Calculated properties

compound  symmetry  method  result
NiCu<sub>2</sub>  No. 139  revPBE  unit cell volume 71.20 Å³; number of atoms in the cell 6
ScMn<sub>2</sub>S<sub>3</sub>  No. 71  PET-OMat-S (machine-learned potential)  unit-cell volume 207.2 Å³; number of formula units Z 2
Nb<sub>4</sub>Co  No. 69  PET-OMat-S (machine-learned potential)  volume of the unit cell (Z = 4) 334.8 Å³; volume per atom 16.74 Å³
LiLa4NiO8  Cmmm  r2SCAN+U  cell volume (Z = 2) 363.2 Å³
W<sub>2</sub>AlN  No. 194  PET-OMat-S (machine-learned potential)  cell volume 103.5 Å³; number of atoms in the cell 8
Hg<sub>4</sub>MgZnSe<sub>4</sub>Te<sub>2</sub>  No. 21  revPBE0  unit cell volume (24 atoms) 724.1 Å³; volume per atom 30.17 Å³
Bi<sub>2</sub>Se<sub>2</sub>Te  No. 71  LDA  cell volume (Z = 2) 317.9 Å³
La<sub>2</sub>Co<sub>2</sub>GeSi  No. 99  PBEsol  volume of the unit cell (6 atoms) 116.6 Å³; volume per atom 19.43 Å³
ScInSn  No. 14  r²SCAN  unit cell volume 286.1 Å³; number of atoms in the cell 12
HfPbO4  Cmmm  r²SCAN  unit cell volume (Z = 2) 159.0 Å³
W<sub>5</sub>Cu<sub>2</sub>Al<sub>13</sub>  No. 87  r²SCAN  volume of the conventional unit cell 578.0 Å³; number of atoms in the cell 40; volume per atom 14.45 Å³
SrZnOS (strontium zinc oxysulfide)  No. 29  r²SCAN  cell volume 312.6 Å³; number of formula units Z 4